In$_{3}$MgSr (I-4m2, no. 119) / DFT (r2SCAN) / field gradient Vzz (Sr) 2.30 ×10²¹ V/m² / field gradient's asymmetry (Sr) 0.00 / quadrupole coupling size (Sr) 17.0 MHz / highest NQR line (Sr) 2.83 MHz / field gradient Vzz (Mg) -1.12 ×10²¹ V/m² / field gradient's asymmetry (Mg) 0.00
Rh$_{2}$Ca$_{4}$Ba (Ima2, no. 46) / DFT (r2SCAN) / field gradient Vzz (Ba) 4.97 ×10²¹ V/m² / field gradient's asymmetry (Ba) 0.18 / quadrupole coupling size (Ba) 28.4 MHz / highest NQR line (Ba) 14.3 MHz
C$_{2}$H$_{9}$N$_{4}$O$_{4}$PS (P-1, no. 2) / r2SCAN+rVV10 / field gradient Vzz (P) -3.10 ×10²¹ V/m² / field gradient's asymmetry (P) 0.74 / field gradient Vzz (S) 21.4 ×10²¹ V/m² / field gradient's asymmetry (S) 0.59 / quadrupole coupling size (S) 35.8 MHz / highest NQR line (S) 18.9 MHz
SrSbF$_{5}$ (Pbcm, no. 57) / DFT (r2SCAN) / field gradient Vzz (Sr) 1.38 ×10²¹ V/m² / field gradient's asymmetry (Sr) 0.08 / quadrupole coupling size (Sr) 10.2 MHz / highest NQR line (Sr) 1.70 MHz / field gradient Vzz (Sb) -31.8 ×10²¹ V/m² / field gradient's asymmetry (Sb) 0.21
MoWCa$_{2}$O$_{6}$ (P2$_{1}$/c, no. 14) / r2SCAN+U / field gradient Vzz (Ca) -2.87 ×10²¹ V/m² / field gradient's asymmetry (Ca) 0.55 / quadrupole coupling size (Ca) 2.83 MHz / highest NQR line (Ca) 0.588 MHz / field gradient Vzz (W) 15.7 ×10²¹ V/m² / field gradient's asymmetry (W) 0.09
Au$_{5}$Ba$_{6}$Ge (Cmmm, no. 65) / DFT (r2SCAN) / field gradient Vzz (Ge) -3.21 ×10²¹ V/m² / field gradient's asymmetry (Ge) 0.43 / quadrupole coupling size (Ge) 15.2 MHz / highest NQR line (Ge) 2.50 MHz
CoIr5 (Cmmm) / DFT (r2SCAN) / field gradient Vzz (Co) 2.53 ×10²¹ V/m² / field gradient's asymmetry (Co) 0.49 / quadrupole coupling size (Co) 25.7 MHz / highest NQR line (Co) 5.36 MHz
C$_{7}$H$_{6}$CuIN$_{4}$ (P-1, no. 2) / r2SCAN+rVV10 / field gradient Vzz (Cu) -7.50 ×10²¹ V/m² / field gradient's asymmetry (Cu) 0.50 / quadrupole coupling size (Cu) 39.9 MHz / highest NQR line (Cu) 20.8 MHz / field gradient Vzz (I) 26.2 ×10²¹ V/m² / field gradient's asymmetry (I) 0.40
InRhBa (P2$_{1}$/c, no. 14) / DFT (r2SCAN) / field gradient Vzz (Ba) -3.66 ×10²¹ V/m² / field gradient's asymmetry (Ba) 0.85 / quadrupole coupling size (Ba) 20.9 MHz / highest NQR line (Ba) 11.7 MHz / field gradient Vzz (Rh) 7.48 ×10²¹ V/m² / field gradient's asymmetry (Rh) 0.88
Ba2Mg3In5 (P-4m2) / DFT (r2SCAN) / field gradient Vzz (Ba) 4.66 ×10²¹ V/m² / field gradient's asymmetry (Ba) 0.61 / quadrupole coupling size (Ba) 26.6 MHz / highest NQR line (Ba) 14.1 MHz
Y2ZrAg (P4/mmm) / DFT (r2SCAN) / field gradient Vzz (Y) -2.80 ×10²¹ V/m² / field gradient's asymmetry (Y) 0.00 / field gradient Vzz (Zr) 3.19 ×10²¹ V/m² / field gradient's asymmetry (Zr) 0.00 / quadrupole coupling size (Zr) 13.6 MHz / highest NQR line (Zr) 4.08 MHz
Sm2O2Te (I4/mmm) / DFT (r2SCAN) / field gradient Vzz (O) 0.77 ×10²¹ V/m² / field gradient's asymmetry (O) 0.00 / quadrupole coupling size (O) 0.474 MHz / highest NQR line (O) 0.142 MHz / field gradient Vzz (Te) -2.18 ×10²¹ V/m² / field gradient's asymmetry (Te) 0.00